First-principles data

Crystal & Space group & Method & Monolayer thickness t (top to bottom atomic plane) [Å] & Bulk interlayer spacing [Å] & Closest atomic contact between neighboring layers [Å] \\
\hline
Cu$_{2}$P$_{8}$Se$_{3}$Br$_{2}$ & #57 & r2SCAN+rVV10 & 8.14 & 8.74 & 3.38 \\